At the r2SCAN level, Sr2InIrO6 in Fm-3m shows a volume of the unit cell of 529.2 Å³ and a number of formula units Z of 4.
According to r2SCAN, CuLaO<sub>3</sub> in P2<sub>1</sub>/c, monoclinic has a volume of the unit cell of 300.0 Å³ and a number of formula units Z of 4.
According to r²SCAN+rVV10, NaPb2BiTe4 in P2/m has a volume of the unit cell of 262.6 Å³ and a number of atoms in the cell of 8.
According to PET-OMAD-S (machine-learned potential), NiSrF<sub>6</sub> in R-3m, rhombohedral has a volume of the unit cell (hexagonal axes, Z = 3) of 289.6 Å³.
According to r²SCAN+rVV10, PbGe<sub>2</sub>C in P3m1, trigonal has a volume of the unit cell of 79.95 Å³, a number of formula units Z of 1 and a volume per atom of 19.99 Å³.
According to AM05, ZnMg<sub>3</sub>Si<sub>2</sub>O<sub>8</sub> in R-3m, rhombohedral has a volume of the unit cell (hexagonal axes) of 402.8 Å³ and a number of formula units Z of 3.
According to r2SCAN, W<sub>2</sub>TaB<sub>4</sub> in Immm, orthorhombic has a volume of the unit cell of 137.2 Å³ and a number of formula units Z of 2.
According to r2SCAN, Co<sub>4</sub>ZrMg in F-43m, cubic has a volume of the unit cell of 324.0 Å³ and a number of formula units Z of 4.
According to r2SCAN, Ni<sub>3</sub>ZnNaO<sub>5</sub> in P-1, triclinic has a volume of the unit cell of 191.2 Å³, a number of formula units Z of 2 and a volume per atom of 9.560 Å³.
At the rev-vdW-DF2 level, CdAlGaS4 in I-4 shows a volume of the unit cell (Z = 2) of 317.0 Å³.
According to PBE, YScN<sub>2</sub> in R3m, rhombohedral has a volume of the unit cell (hexagonal axes, Z = 3) of 196.7 Å³ and a volume per atom of 16.39 Å³.
According to HSE06, Al<sub>10</sub>Ru<sub>2</sub>NbTaTi<sub>2</sub> in I4/mmm, tetragonal has a volume of the unit cell of 488.1 Å³ and a number of formula units Z of 2.
At the HSE06 level, Ru<sub>5</sub>MoTaW in Cm, monoclinic shows a volume of the unit cell of 231.1 Å³ and a number of atoms in the cell of 16.
According to PET-OMat-S (machine-learned potential), Ba2CuPd3Zn4 in C222 has a volume of the unit cell of 432.1 Å³ and a number of atoms in the cell of 20.
According to r²SCAN-L, Pd2AuGaSn in P3m1 has a volume of the unit cell of 94.29 Å³ and a number of atoms in the cell of 5.
At the r²SCAN+rVV10 level, C<sub>4</sub>H<sub>16</sub>Cl<sub>4</sub>N<sub>2</sub>O<sub>2</sub>Pd in P2<sub>1</sub>/c, monoclinic shows a volume of the unit cell (Z = 2) of 591.6 Å³.